Simulation summary

formula; method; log₁₀(p/cm⁻³); log₁₀(compensating charge density/cm⁻³); thermodynamic supersaturation [eV]
crystal of ZnSe grown at anion share 1 and a temperature of 1000 °C, with lithium doping of 10^17.33 per cm³; r2SCAN; 18.12; 15.32; -1.22